Calculated properties

r²SCAN predicts that ScAlB4 (Pbam) has a DOS(E_F) of 0.16 per eV per atom.
r²SCAN predicts that Ti6GaC3 (P21/m, No. 11) has a DOS(E_F) of 0.49 per eV per atom.
r²SCAN predicts that Ca4RuIn (C2/c, No. 15) has a DOS(E_F) of 0.42 per eV per atom.
r²SCAN gives Y2IrAuC (P4/mmm) a DOS(E_F) of 0.30 per eV per atom.
r²SCAN gives CaNi2H6 (P6/mmm) a DOS(E_F) of 0.20 per eV per atom.
r²SCAN gives Hf2TaRu5Si2 (P4/mbm, No. 127) a DOS(E_F) of 0.35 per eV per atom.
r²SCAN gives Mg7Ag (I4/mmm, No. 139) a DOS(E_F) of 0.39 per eV per atom.
r²SCAN predicts that Nb2VPd9 (P4/mmm) has a DOS(E_F) of 0.23 per eV per atom.